First-principles data

crystal; symmetry; case; functional; remark; result
CaTa2N4; Cmcm; -; r²SCAN; -; "energy above hull 0.0 meV/atom; cohesive energy 6.70 eV/atom; density 9.14 g/cm³; formation energy with spin-orbit coupling -1.389 eV/atom"
trigonal CHo2N2O2; P-3m1; -; r²SCAN; -; "mean Bader charge (Ho) 2.18 e; mean Bader charge (C) 1.76 e; mean Bader charge (O) -1.40 e; mean Bader charge (N) -1.66 e"
Ti3V2Sb(PO4)6; R3; -; HSE; -; calculated band gap 1.65 eV
hexagonal Se4VW; P-6m2; -; r2SCAN+rVV10; -; site moments (V) 1.03 μB
hexagonal Al3CrGe2Zr3; P-62m; -; r²SCAN; -; "plasma frequency 2.07 eV; rms Fermi velocity 2.11 ×10⁵ m/s; resistivity times mean free path 28.1 ×10⁻¹⁶ Ω m²; lowest plasma frequency 1.97 eV; highest plasma frequency 2.26 eV; resistivity times mean free path along best axis 23.5 ×10⁻¹⁶ Ω m²"
triclinic Am4Mn3NiO12; P-1; -; r2SCAN+U; -; net moment 0.55 μB/atom
Li6Ge2O7; P21/c; -; r2SCAN with spin–orbit coupling; -; "valence spin splitting 0.00 meV; valence spin splitting coefficient α 0.00 eV Å; conduction spin splitting 0.00 meV; conduction spin splitting coefficient α 0.00 eV Å"
cubic CsGeBr3; Pm-3m; (111) surface, ending in half a plane of Ge over CsBr3, from the bulk band edges; r2SCAN+rVV10; -; surface electron affinity 3.48 eV
Mn2(HPO3)F2; Pnma; at 600 K; r2SCAN+U; -; "lattice thermal conductivity within one 100 nm grain (a) 1.7 W/(m K); lattice thermal conductivity within one 100 nm grain (b) 1.9 W/(m K); lattice thermal conductivity within one 100 nm grain (c) 1.6 W/(m K)"
monoclinic Hf2MnSe6Tl3; C2/m; -; r2SCAN+rVV10; -; "plasma frequency 2.21 eV; rms Fermi velocity 4.13 ×10⁵ m/s; resistivity times mean free path 43.6 ×10⁻¹⁶ Ω m²; lowest plasma frequency 0.94 eV; highest plasma frequency 2.64 eV; resistivity times mean free path along best axis 30.7 ×10⁻¹⁶ Ω m²"
Sr6In2Ga; Fmmm; -; r²SCAN; -; "interband ε2 (3 eV) 4.1; interband ε2 (5 eV) 3.3"
tetragonal zinc aluminum telluride; I-4; carriers: holes; a model fitted to full electron-phonon transport (PBEsol, on bands fitted to HSE06's, with spin-orbit coupling); -; best power factor with holes, as a mean over directions, by a model fitted to full matrix elements 12 μW/(cm K²)
monoclinic FNa3O9Si3Sn; C2/m; -; r²SCAN; without LO-TO splitting; top optical phonon 1112 cm-1
trigonal ordered Sn0.0625Ge0.875Si0.0625; P3m1; -; WC; -; calculated gap between filled and empty levels 0.000 eV
C10H16Br3HgN; P-1; -; r2SCAN+rVV10; -; energy of formation -0.18 eV/atom
tetragonal HfMoNbZn; P4mm; -; r²SCAN; -; bulk modulus 155 GPa
tetragonal AsF5ORb2; I4mm; -; r2SCAN+D4; -; static permittivity 4.8
monoclinic Au5Ca4Ge3; Cm; -; r²SCAN; -; states at Fermi level with spin-orbit coupling 0.35 per eV per atom
tetragonal Cu2GeLaSi; I4mm; -; r²SCAN; -; "interband ε2 (3 eV) 14; interband ε2 (5 eV) 10"
cubic Ga6La2Ru; Fm-3m; -; r²SCAN; -; "interband ε2 (3 eV) 16; interband ε2 (5 eV) 10"
Co(0001) (P6_3/mmc)/BN(0001) (P6_3/mmc) stack; -; -; r2SCAN+rVV10; -; "shortest distance across 2.15 Å; interface dipole 1.53 eV"
rhombohedral In3MnNa3S8; R-3m; -; r²SCAN; -; "field gradient Vzz (Na) -0.45 ×10²¹ V/m²; field gradient's asymmetry (Na) 0.25; quadrupole coupling size (Na) 1.14 MHz; highest NQR line (Na) 0.577 MHz; field gradient Vzz (Mn) 0.39 ×10²¹ V/m²; field gradient's asymmetry (Mn) 0.05"
tetragonal LaRh2Zn4; I4/mmm; -; HSE; -; volume 16.5 Å³/atom
Tl3Cd2Cl7; I4/mmm; -; r2SCAN+rVV10; -; energy of formation -1.31 eV/atom
tetragonal Au2CaO4; I4_1/a; F_{O}; r2SCAN with HSE06 band edges; further charges may be stable; "transition level above valence band (+1/0) 2.04 eV; transition level below conduction band (+1/0) 1.31 eV; transition level above valence band (0/-1) 2.67 eV; transition level below conduction band (0/-1) 0.68 eV"
triclinic C10H10Cl4CuN2S; P-1; -; HSE; -; calculated band gap 2.95 eV
tetragonal Au3In4K; P4/mmm; -; r²SCAN; -; energy of formation -0.33 eV/atom
cubic B3Ca5N6; Im-3m; -; r²SCAN; -; "shear modulus 44.8 GPa; Young's modulus 116 GPa; Poisson ratio 0.30; density 2.66 g/cm³; hydrostatic bulk modulus 95.6 GPa; universal anisotropy index 0.96"
tetragonal AsCuHfSi; P4/nmm; -; r2SCAN+SOC; -; energy of formation -0.59 eV/atom
(131)-oriented monoclinic Mg6S5Se surface; C2/m; Mg6S5Se-terminated, with Mg6S5Se beneath, from the bulk band edges; HSE; -; surface ionization energy 5.78 eV
OsO2 deposited on diamond(001); -; -; r2SCAN with HSE06 band edges; this method failed its lab check; "electron barrier 3.86 eV; hole barrier 1.44 eV"
SrCaAgF5; P4/nmm; -; r²SCAN; -; net moment 0.00 μB/atom